Formula  Symmetry  Method  AFQMC bulk modulus [GPa]  Equilibrium volume V$_{0}$ from auxiliary-field QMC [Å3/atom]  Relative AFQMC correction to the equilibrium volume [%]
orthorhombic ordered InAs$_{0.25}$P$_{0.75}$  Amm2  AFQMC on the volume (with the RPA's size correction)  74.2  25.93  -1.8